DFT results

When La4GeAs2 (I-42d, #122) is calculated with r²SCAN+rVV10, the bulk modulus K is 63 GPa.
When Al3Ca (P63/mmc, #194) is calculated with DFT-r2SCAN, the bulk modulus K is 63 GPa.
When AgLa2Si (Amm2, #38) is calculated with DFT-r2SCAN, the bulk modulus K is 57 GPa.
We ran DFT-r2SCAN on Ir4Si5 (P21/m) and found that its bulk modulus K is 218 GPa.